Simulation summary

DFT (r2SCAN) predicts that tetragonal Al2InHf9 (P4/mmm, no. 123) has a states at the Fermi level per eV per atom of its element (Hf 5d) of 0.85, a states at the Fermi level per eV per atom of its element (In 5s) of 0.020, a states at the Fermi level per eV per atom of its element (In 5p) of 0.26 and a states at the Fermi level per eV per atom of its element (Al 3p) of 0.23.
DFT (r2SCAN) predicts that tetragonal Au2Pd9Y (P4/mmm, no. 123) has a states at the Fermi level per eV per atom of its element (Y 4d) of 0.22, a states at the Fermi level per eV per atom of its element (Pd 4d) of 1.05 and a states at the Fermi level per eV per atom of its element (Au 5d) of 0.16.